At the r2SCAN level, Th2Mn2Si2C (space group C2/m) shows a Mn quadrupolar coupling constant C_Q (absolute value) of 37.6 MHz, a highest nuclear quadrupole resonance frequency of manganese of 11.1 MHz, a V_zz(Si) of 4.05 ×10²¹ V/m², an EFG asymmetry (Si) of 0.16, a V_zz(C) of -1.43 ×10²¹ V/m² and an EFG asymmetry (C) of 0.56.
At the r2SCAN level, AlV (space group Cmmm, #65) shows an imaginary part of the interband dielectric function at 0.5 eV of 26, an imaginary part of the interband dielectric function at 0.75 eV of 29, an imaginary part of the interband dielectric function at 1 eV of 21, an imaginary part of the interband dielectric function at 1.25 eV of 23, an imaginary part of the interband dielectric function at 1.5 eV of 22 and an imaginary part of the interband dielectric function at 2 eV of 24.
At the r2SCAN+rVV10 level, C18H10F2N2O4 (space group P2_1/c, #14) shows an average Bader charge of C of 0.37 e, an average Bader charge of H of 0.21 e, an average Bader charge of O of -1.18 e, an average Bader charge of N of -1.30 e and an average Bader charge of F of -0.67 e.
According to r2SCAN+U, F5Ni3O (space group Amm2, #38) has a pressure derivative of the band gap of -33.3 meV/GPa, a calculated dE_g/d ln V of 4.09 eV, a calculated direct-gap volume deformation potential a_V of 4.09 eV, a logarithmic derivative of the magnetic moment with respect to volume of 0.04 and a B of 123 GPa.